DFT results

We ran r²SCAN+rVV10 on K4Os2OCl10 in I4/mmm and found that its in-plane (ab) electron effective mass is 21 m₀ and its effective electron mass in the c direction is 4.1 m₀.
We ran r²SCAN shifted to the HSE06 gap on strontium thiogallate (SrGa<sub>2</sub>S<sub>4</sub>) in I422 and found that its refractive index at 589 nm (E ⊥ c) is 2.22 and its refractive index n<sub>c</sub> at 589 nm is 2.38.
When LaNiPb3 in Cmmm is calculated with r²SCAN, the volume is 27 Å³/atom.
We ran r²SCAN+rVV10 on CePrBr<sub>5</sub> in P2<sub>1</sub>/m and found that its electron m* (∥ b) is 5.9 m₀ and its electron m* (∥ a) is 15 m₀.
We ran revTPSS on Cu<sub>7</sub>In in Fm-3m (lattice parameters set to Pt<sub>7</sub>In values) and found that its near-Fermi-level density of states (DOS, window half-width ≈ 0.2 eV) is 0.259 states/eV per atom.
We ran r²SCAN+rVV10 shifted to the HSE06 gap on ordered Rb<sub>0.5</sub>K<sub>0.5</sub>Br in R-3m and found that its refractive index in the long-wavelength limit is 1.61, its electronic dielectric constant is 2.58, its index of refraction n for 589 nm light is 1.63, its long-wavelength Δn is 0.001, its birefringence value (Δn) at λ = 589 nm is 0.001 and its Abbe number (ν<sub>d</sub>) is 39.
We ran r²SCAN+U on Ba<sub>2</sub>NiTeO<sub>6</sub> in R-3m and found that its heat of formation is -2.2 eV atom⁻¹.
We ran r²SCAN on CaLa3Ni in C2/m and found that its Fermi-level density of states is 0.86 per eV per atom.
When lanthanum cobaltite (LaCoO<sub>3</sub>) in C2/c is calculated with r²SCAN+U, the average electron effective mass is 1.30 m₀.
We ran r²SCAN+SOC on K<sub>2</sub>ZrCl<sub>4</sub>F<sub>2</sub> in C2/m and found that its spin-orbit-induced spin splitting in the valence band is 0.00 meV, its valence-band spin-splitting coefficient α is 0.00 eV Å, its SOC-induced conduction-band spin splitting is 0.00 meV and its spin-splitting strength α in the conduction band is 0.00 eV Å.
We ran r²SCAN+rVV10 on K3Ac2NpS6 in C2/m and found that its average electron effective mass is 0.64 m₀.
We ran r²SCAN on Zn<sub>2</sub>Ga<sub>2</sub>S<sub>5</sub> in P1 and found that its calculated min. direct gap is 2.23 eV.